DFT results

crystal; system; method; remark; result
melt-quenched amorphous Al0.4O0.6; substitutional Se on the Al site (Se_{Al}), mean over sites; HSE; "this method missed its lab check; a learned potential made the glass"; "vertical defect level above E_v, charge state +3 to +2 3.23 eV; unrelaxed charge transition level, energy below E_CBM, +3 → +2 in the +3 geometry 2.27 eV; vertical defect level above E_v, charge state +2 to +1 2.14 eV; unrelaxed charge transition level, energy below E_CBM, +2 → +1 in the +2 geometry 3.33 eV; vertical defect level above E_v, charge state 0 to +1 0.65 eV; unrelaxed charge transition level, energy below E_CBM, 0 → +1 in the 0 geometry 4.82 eV"
amorphous LaAlO3; F on O's site, mean over sites; HSE; "this method missed its lab check; a learned potential made the glass; only 3 of 6 sites gave a value"; "vertical defect level above E_v, charge state -1 to 0 2.54 eV; unrelaxed charge transition level, energy below E_CBM, -1 → 0 in the -1 geometry 2.69 eV"
melt-quenched amorphous Ca0.1Mg0.1Si0.2O0.6; substitutional Cr on the Mg site (Cr_{Mg}), mean over sites; HSE; "this method missed its lab check; a learned potential made the glass; HSE06 spreads holes too much in silica; only 3 of 6 sites gave a value; often inside a band"; "vertical defect level above E_v, charge state +1 to +2 -0.76 eV; unrelaxed charge transition level, energy below E_CBM, +1 → +2 in the +1 geometry 6.50 eV"
melt-quenched amorphous Si–N (42.9 at.% Si and 57.1 at.% N); substitutional Ca on the Si site (Ca_{Si}), mean over sites; HSE; "this method missed its lab check in oxides; a learned potential made the glass"; "vertical defect level above E_v, charge state -1 to -2 2.08 eV; unrelaxed charge transition level, energy below E_CBM, -1 → -2 in the -1 geometry 2.10 eV"